Simulation summary

At the r2SCAN level, Pd15PtSn4 in P4/mmm shows an E_above_hull of 14 meV atom⁻¹, a cohesive energy Ec of 4.41 eV/atom, a DOS at EF of 0.36 per eV per atom, an unrenormalised electronic heat capacity coefficient of 17.0 mJ/(mol K²), a mass density of 11.91 g/cm³ and a formation energy per atom including spin-orbit coupling of -0.393 eV/atom.
According to r2SCAN, Mg8CuAg2 in C2/m has an E_above_hull of 42 meV atom⁻¹, a cohesive energy Ec of 2.20 eV/atom, a DOS at EF of 0.30 per eV per atom, an unrenormalised electronic heat capacity coefficient of 7.9 mJ/(mol K²) and a mass density of 3.64 g/cm³.
According to r2SCAN, YZn4 in I4/mmm has an E_above_hull of 91 meV atom⁻¹, a cohesive energy Ec of 2.28 eV/atom, a DOS at EF of 0.23 per eV per atom, an unrenormalised electronic heat capacity coefficient of 2.70 mJ/(mol K²) and a mass density of 6.78 g/cm³.
At the r2SCAN level, Na3O6PdSr2 in C2/m shows an E_above_hull of 85 meV atom⁻¹, a cohesive energy Ec of 4.06 eV/atom, a DOS at EF of 0.53 per eV per atom, an unrenormalised electronic heat capacity coefficient of 15.0 mJ/(mol K²) and a mass density of 4.42 g/cm³.
According to r2SCAN+rVV10, AsSeSn4Te2 in P2/m has an E_above_hull of 41 meV atom⁻¹, a cohesive energy Ec of 3.32 eV/atom, a DOS at EF of 0.33 per eV per atom, an unrenormalised electronic heat capacity coefficient of 6.24 mJ/(mol K²), a mass density of 6.55 g/cm³ and a formation energy per atom including spin-orbit coupling of -0.234 eV/atom.
At the r2SCAN level, MoO5PbRb in C2/c shows an E_above_hull of 79 meV atom⁻¹, a cohesive energy Ec of 4.76 eV/atom, a DOS at EF of 0.06 per eV per atom, an unrenormalised electronic heat capacity coefficient of 1.20 mJ/(mol K²), a mass density of 5.16 g/cm³ and a formation energy per atom including spin-orbit coupling of -1.800 eV/atom.
According to r2SCAN, Mg5Pt in P-62m has an E_above_hull of 83 meV atom⁻¹, a cohesive energy Ec of 2.70 eV/atom, a DOS at EF of 0.37 per eV per atom, an unrenormalised electronic heat capacity coefficient of 5.22 mJ/(mol K²), a mass density of 4.64 g/cm³ and a formation energy per atom including spin-orbit coupling of -0.319 eV/atom.
At the r2SCAN level, Sc4BiSb2 in I-42d shows an E_above_hull of 32 meV atom⁻¹, a cohesive energy Ec of 4.28 eV/atom, a DOS at EF of 0.34 per eV per atom, an unrenormalised electronic heat capacity coefficient of 5.60 mJ/(mol K²), a mass density of 6.20 g/cm³ and a formation energy per atom including spin-orbit coupling of -0.918 eV/atom.